First-principles data

Crystal, Space group, Method, Total magnetic moment [μB/formula unit]
Cr1 Cs1 P2 S6 Se1, C2, r2SCAN+rVV10, 0.00
ZnTiF6, R-3, r2SCAN, 0.00
purple plague (AuAl₂), -, r2SCAN, 0.00
Mn3 O6 Sr1, P3̄1m, r2SCAN, 0.00